Y6SbS4 in Cmcm, orthorhombic by r2SCAN -> plasma frequency 2.24 eV, Fermi-surface rms average of v_F 2.91 ×10⁵ m/s, interconnect figure of merit ρλ 31.6 ×10⁻¹⁶ Ω m², minimum plasma frequency 2.07 eV, maximum Drude plasma frequency 2.43 eV, product of resistivity and electron mean free path along the most favourable axis 26.0 ×10⁻¹⁶ Ω m²
Fe3PtO in Pm-3m, cubic by r2SCAN -> net magnetization 2.0 Bohr magnetons per atom